First-principles data

Compound, Symmetry, Theory, Calculated energy band gap [eV]
bis-boronic acid (H4B2O4), "P21/c, No. 14", SCAN, 5.18